When YP in Fm3̄m is calculated with a learned potential, quasi-harmonic to first order, on a structure that the potential relaxed and DFT didn't, the mean linear thermal expansion at 300 K by a learned potential is 8.4 10⁻⁶/K, the mean linear thermal expansion from 300 to 1000 K by a learned potential is 9.0 10⁻⁶/K, the mean Grüneisen parameter at 300 K by a learned potential is 1.40, the thermal pressure coefficient at 300 K by a learned potential is 2.35 MPa/K, the thermal expansion along a at 300 K by a learned potential is 8.4 10⁻⁶/K and the thermal expansion along b at 300 K by a learned potential is 8.4 10⁻⁶/K.